Calculated properties

Hf$_{2}$Mn$_{7}$ (C2); r²SCAN; hull distance: 66 meV/atom; cohesive energy per atom: 3.99 eV/atom; total density of states (TDOS) at E$_{F}$: 0.79 per eV per atom; band-structure Sommerfeld coefficient γ$_{band}$: 16.74 mJ/(mol K²); mass per unit volume: 8.80 g/cm^3; E$_{form}$ (SOC): -0.065 eV/atom